Calculated properties

| formula | space group | theory | mean distance from Lu to its 7 nearest neighbours [Å] | mean distance from Hf to its 7 nearest neighbours [Å] |
|---|---|---|---|---|
| Lu₃HfPd₄ | Cm | r²SCAN | 2.895 | 2.855 |